We ran r2SCAN+rVV10 on the Mössbauer hyperfine parameters of 189Os in TlOsHCl6 (space group Cm) and found that its isomer shift δ at the Os site referred to the iridium-189 source is 0.96 mm/s. When the Mössbauer hyperfine parameters of 189Os in osmium technetium oxide (OsTc2O8) (space group P-3m1) is calculated with r2SCAN+rVV10, the isomer shift δ at the Os site referred to the iridium-189 source is 1.31 mm/s.